Simulation summary

- melt-quenched amorphous HfSiOx (Hf:Si = 75:25): r2SCAN+rVV10 (remark: a learned potential made the glass) isochoric specific heat capacity from harmonic phonons at 500 K 0.374 J/g·K, isochoric specific heat capacity from harmonic phonons at 600 K 0.390 J/g·K